When tetragonal Ga1 Hf1 Pt6 (P4/mmm) is calculated with HISS, the volume of the conventional unit cell (8 atoms) is 122.4 Å³ and the volume per atom is 15.30 Å³.
When trigonal Cd1 Pb2 S2 Se1 (P-3m1) is calculated with r²SCAN, the unit cell volume (Z = 1) is 151.6 Å³.
When orthorhombic Fe2 O5 Sr3 (Immm) is calculated with SevenNet-0 (machine-learned potential), the conventional cell volume is 301.5 Å³ and the number of formula units Z is 2.
We ran PBEsol on orthorhombic ordered Ba0.5Sr0.5HfO3 (Amm2) and found that its cell volume (20 atoms) is 277.8 Å³ and its volume per atom is 13.89 Å³.
When tetragonal YOCl is calculated with PET-MAD-S 1.6 (machine-learned potential), the conventional cell volume (6 atoms) is 102.3 Å³ and the volume per atom is 17.05 Å³.
We ran r²SCAN on tetragonal Ce2 Ge2 Mg1 (P4/mbm) and found that its unit cell volume is 248.9 Å³ and its number of formula units Z is 2.
When monoclinic Ge2 Si4 Ta3 (C2) is calculated with PBEsol, the conventional cell volume is 267.5 Å³ and the number of atoms in the cell is 18.
When RbAu2PSe4 (I222) is calculated with PBEsol, the unit cell volume (Z = 2) is 446.9 Å³.
We ran r²SCAN on cubic Ca1 H6 Li1 Rh1 (F-43m) and found that its unit cell volume (36 atoms) is 339.8 Å³.
We ran r²SCAN on orthorhombic Al2 B2 Fe3 (Cmmm) and found that its cell volume V (14 atoms) is 140.0 Å³.
When monoclinic Cl6 Fe1 Mn2 (P2/m) is calculated with r2SCAN+U+rVV10, the conventional cell volume (Z = 2) is 391.3 Å³.
We ran AM05 on cubic Ti (Pm-3n) and found that its unit cell volume is 133.9 Å³ and its number of atoms in the cell is 8.
We ran r²SCAN on orthorhombic Al4 Cu2 Sc5 (Pbam) and found that its volume of the conventional unit cell (Z = 2) is 399.7 Å³ and its volume per atom is 18.17 Å³.
When trigonal Al1 Au1 S2 (P3m1) is calculated with PET-OMat-S (machine-learned potential), the unit cell volume (Z = 1) is 74.17 Å³.
We ran PET-OMAD-S (machine-learned potential) on orthorhombic Hf1 Pt1 Si1 (Pnma) and found that its unit cell volume is 189.4 Å³ and its number of atoms in the cell is 12.
When cubic Bi1 Cu4 In4 Sb3 (P-43m) is calculated with PBEsol, the volume of the unit cell is 264.3 Å³, the number of atoms in the cell is 12 and the volume per atom is 22.03 Å³.
When TcCo5In2 (I4/mmm) is calculated with r²SCAN, the unit cell volume (Z = 2) is 219.8 Å³.
When A15 Nb3Pt is calculated with LAK, the cell volume (8 atoms) is 143.3 Å³.
We ran r2SCAN+D3(BJ) on orthorhombic Al3 La2 Sn1 (Pmm2) and found that its volume of the conventional unit cell (6 atoms) is 155.0 Å³.
When tetragonal Al1 In1 (P4/mmm) is calculated with TPSS, the volume of the conventional unit cell is 42.58 Å³ and the number of formula units Z is 1.
We ran HSE06 on tetragonal Cu1 In1 Si1 Te4 (I-4) and found that its unit cell volume is 446.1 Å³, its number of atoms in the cell is 14 and its volume per atom is 31.86 Å³.
When tetragonal ordered BaHf0.5Ti0.5O3 (P4mm) is calculated with r²SCAN, the unit cell volume is 137.9 Å³ and the number of atoms in the cell is 10.
When MnCo2Mg3 (P4/mmm) is calculated with HISS (remark: doubtful: it relaxed to a cell whose proportions differ from the given one's by over 8%), the cell volume (6 atoms) is 106.2 Å³.
We ran PBEsol on SrIrF6 (R-3) (remark: doubtful) and found that its unit cell volume (hexagonal axes) is 434.5 Å³ and its number of formula units Z is 3.
When orthorhombic Mo1 Ti1 (Pmmn) is calculated with EAM (force field), the volume of the unit cell (16 atoms) is 265.3 Å³.
When YGaN2 (P3m1) is calculated with PBEsol, the unit cell volume is 58.44 Å³, the number of formula units Z is 1 and the volume per atom is 14.61 Å³.
When tetragonal Al8 Mg1 Ni4 (I4/mmm) is calculated with r²SCAN, the unit-cell volume (26 atoms) is 359.3 Å³.
When rhombohedral Ni1 Pd1 Si4 (R-3m) is calculated with PET-OMat-S (machine-learned potential), the volume of the unit cell (hexagonal axes, 18 atoms) is 267.1 Å³.
When B2 RuAl (Pm-3m) is calculated with r²SCAN, the unit cell volume (2 atoms) is 26.64 Å³.
We ran r2SCAN+rVV10 on triclinic ordered GeSe0.875S0.125 (P-1) and found that its unit cell volume is 747.5 Å³ and its number of atoms in the cell is 32.
When Mg2Hg2SSeTe2 (Cmm2) is calculated with PBEsol, the volume of the conventional unit cell (16 atoms) is 471.6 Å³.
We ran MACE-MPA-0 (machine-learned potential) on tetragonal Co3 Ni1 Ru4 (P4/mmm) and found that its volume of the conventional unit cell is 100.4 Å³ and its number of formula units Z is 1.